Crystal	Symmetry	Theory	Remark	Result
ZrSrO₃	No. 63	PBEsol	-	cell volume 548.3 Å³; number of formula units Z 8
Ga₄N₃P	No. 44	PET-OMat-S+D3(BJ) (machine-learned potential)	-	cell volume 216.9 Å³; number of atoms in the cell 16
cubic AlSb	-	optB88-vdW	-	cell volume 245.2 Å³; number of formula units Z 4; volume per atom 30.65 Å³
CoMgO₂	No. 123	r2SCAN	not the ground state	cell volume 37.43 Å³; number of atoms in the cell 4
Zr₃Y	No. 123	PBEsol	-	cell volume 96.57 Å³; number of formula units Z 1
PtTiGeSi	No. 31	PBEsol	-	cell volume (Z = 2) 120.8 Å³
NbAlBr₈	No. 63	r²SCAN+rVV10	-	cell volume (40 atoms) 1264 Å³
CsK3Te2	Pmc21	r²SCAN+rVV10	-	cell volume 510.1 Å³; number of atoms in the cell 12; volume per atom 42.51 Å³
Al₄Ga₂Sb₃As₃	No. 156	PBEsol	-	cell volume 308.6 Å³; number of atoms in the cell 12
Mn₂BaCsI₈	No. 147	r²SCAN+U+rVV10	-	cell volume (Z = 1) 546.0 Å³
LiFePb2O6	C2/c	PET-OMat-S (machine-learned potential)	not the ground state	cell volume 552.2 Å³; number of atoms in the cell 40
InS	No. 140	PBEsol	-	cell volume 385.3 Å³; number of formula units Z 8; volume per atom 24.08 Å³